Crystal & Space group & Case & Method & Result \\
\hline
YInSe$_3$ & #160 & - & rev-vdW-DF2 & average electron effective mass 0.18 m_e \\
GdOF & #166 & at 600 K & r2SCAN meta-GGA & frequency at 50% cumulative lattice thermal conductivity 69 cm-1; frequency at 90% cumulative lattice thermal conductivity 201 cm-1 \\
LaRu$_2$Ge$_2$ & #139 & - & r2SCAN meta-GGA & energy released on reaction with solid magnesium 0.06 eV per Mg atom; mass of Mg taken up in step 1 relative to initial sample mass 26.2 % \\
Al$_2$AsP & #115 & at 300 K & r2SCAN meta-GGA & cutoff frequency for 50% of the phonon heat transport in 100 nm grains 113 cm-1; cutoff frequency for 90% of the phonon heat transport in 100 nm grains 204 cm-1 \\